Calculated properties

Formula & Space group & Functional & Result \\
\hline
orthorhombic LuGdO$_3$ & Pnma, #62 & MACE-MPA-0 (machine-learned potential) & conventional cell volume (Z = 4) 276.6 Å³ \\
InGa & Pm-3m & GGA-PBEsol & volume of the unit cell 43.48 Å³; number of formula units Z 1 \\